Computed values

| Formula | Space group | Theory | Remark | Result |
|---|---|---|---|---|
| orthorhombic Au$_{4}$In$_{2}$SnSb | Fmmm | DFT (r2SCAN) | - | reflectance (450 nm) 84 %; reflectance (550 nm) 83 %; reflectance (633 nm) 79 %; reflectance (650 nm) 78 % |
| orthorhombic EuNi$_{3}$N$_{3}$ | Pmm2 | DFT (r2SCAN) | the magnetic order is undecided | largest atomic moment 6.51 μB; magnetisation 0.48 T; size of the spin polarisation at Fermi level 72 % |